MgSi [Pnma, No. 62] by DFT (r2SCAN) → dimensionless electron–phonon coupling λel-ph 0.396, mean free path of electrons at room temperature 6.836 nm
RuO2 [P42/mnm], +1.5% uniaxial strain along [100] by DFT (r2SCAN) → dimensionless electron–phonon coupling λel-ph 0.645, mean free path of electrons at room temperature 5.389 nm
A15 PtMo3 by DFT (PBEsol) (remark: doubtful) → dimensionless electron–phonon coupling λel-ph 1.268, mean free path of electrons at room temperature 1.450 nm
MgSrBa [F-43m, No. 216] by DFT (PBEsol) (remark: doubtful: two programs disagree under PBEsol) → dimensionless electron–phonon coupling λel-ph 0.473